NiPt2AgAl4 in No. 47 was studied in DFT (r2SCAN), where its cell volume (8 atoms) equals 113.0 Å³.
Within PET-OMat-S (machine-learned potential), orthorhombic calcium fluoride is found to have a cell volume (12 atoms) of 155.4 Å³ and a volume per atom of 12.95 Å³.
simple cubic tin was studied in DFT (PBE), where its cell volume (1 atom) equals 29.43 Å³.
TaAlB in No. 63 was studied in SG4, where its cell volume equals 148.5 Å³, its number of formula units Z equals 4 and its volume per atom equals 12.38 Å³.
Within HSE06+D3, AgH4WNSe4 in I-4 is found to have a cell volume of 407.8 Å³ and a number of formula units Z of 2.
AuBiSn2 in No. 164 was studied in PET-MAD-S 1.6 (machine-learned potential), where its cell volume equals 109.9 Å³, its number of atoms in the cell equals 4 and its volume per atom equals 27.48 Å³.
Within DFT (r2SCAN), Ca6HgSI6Cl6 in No. 148 is found to have a cell volume (hexagonal axes, 60 atoms) of 1956 Å³.
rock-salt HfC in Fm-3m was studied in DFT (r2SCAN), where its cell volume (Z = 4) equals 99.93 Å³.
Within DFT (r2SCAN), RaSrCaFeSe6 in No. 216 is found to have a cell volume (40 atoms) of 1114 Å³.
Within PET-OMat-S (machine-learned potential), chalcopyrite copper indium diselenide is found to have a cell volume of 405.7 Å³ and a number of atoms in the cell of 16.
Zr2Si3C3Sn2 in P3m1 was studied in PET-OMAD-S (machine-learned potential), where its cell volume equals 161.0 Å³, its number of atoms in the cell equals 10 and its volume per atom equals 16.10 Å³.
Within DFT (PBE), TmFe4P2 in No. 136 is found to have a cell volume of 175.1 Å³ and a number of formula units Z of 2.
Within DFT (r2SCAN), Heusler ScNi2Sn is found to have a cell volume (16 atoms) of 240.2 Å³.
HfTi3VN5 in No. 160 was studied in SevenNet-l3i5 (machine-learned potential), where its cell volume (hexagonal axes) equals 295.4 Å³ and its number of atoms in the cell equals 30.
CsRb(SeH)2 in No. 87 was studied in r2SCAN+rVV10, where its cell volume equals 629.0 Å³ and its number of atoms in the cell equals 24.
HoIn3 in No. 221 was studied in DFT (r2SCAN), where its cell volume (4 atoms) equals 96.60 Å³ and its volume per atom equals 24.15 Å³.
Pb3Zn2S5 in No. 160 was studied in optB88-vdW, where its cell volume (hexagonal axes) equals 772.0 Å³, its number of atoms in the cell equals 30 and its volume per atom equals 25.73 Å³.
Cu3AgP8 in No. 14 was studied in DFT (r2SCAN), where its cell volume (Z = 4) equals 799.2 Å³.
Within PET-OMat-S (machine-learned potential), MgCaAuAg in F-43m is found to have a cell volume of 347.5 Å³ and a number of formula units Z of 4.
Within r2SCAN+rVV10, C14H19N3O3 in No. 2 is found to have a cell volume (Z = 2) of 667.7 Å³ and a volume per atom of 8.560 Å³.
Within DFT (PBEsol), Pd2Ni2SiGe3 in No. 6 is found to have a cell volume of 114.4 Å³, a number of formula units Z of 1 and a volume per atom of 14.30 Å³.
face-centered cubic rhodium was studied in DFT (PBE), where its cell volume (4 atoms) equals 56.16 Å³ and its volume per atom equals 14.04 Å³.
Within r2SCAN+rVV10, Li4ZnAs2 in R3m is found to have a cell volume (hexagonal axes) of 322.3 Å³, a number of formula units Z of 3 and a volume per atom of 15.35 Å³.
In15SnO24 in No. 148 was studied in DFT (r2SCAN), where its cell volume (hexagonal axes) equals 1580 Å³ and its number of atoms in the cell equals 120.
FeCu2Al4 in No. 139 was studied in MACE-MPA-0 (machine-learned potential), where its cell volume (14 atoms) equals 194.7 Å³.
FeCo2Pd4 in No. 166 was studied in PET-OMat-S (machine-learned potential), where its cell volume (hexagonal axes, 21 atoms) equals 290.0 Å³.
Within GFN1-xTB (tight binding), InGa2P2As in No. 44 is found to have a cell volume (Z = 2) of 283.8 Å³.
Within DFT (r2SCAN), In2Ga3AsSb4 in No. 44 is found to have a cell volume of 600.1 Å³ and a number of formula units Z of 2.
Within DFT (r2SCAN), NbCo2B4 in Immm is found to have a cell volume of 117.3 Å³ and a number of formula units Z of 2.
Within DFT (r2SCAN), CsNa3S2 in No. 115 is found to have a cell volume of 174.9 Å³ and a number of atoms in the cell of 6.
Sr2Pt3Au4 in No. 69 was studied in DFT (r2SCAN), where its cell volume (36 atoms) equals 724.7 Å³.
Within r2SCAN+rVV10, CsTi2Cl7 in No. 11 is found to have a cell volume of 521.4 Å³ and a number of atoms in the cell of 20.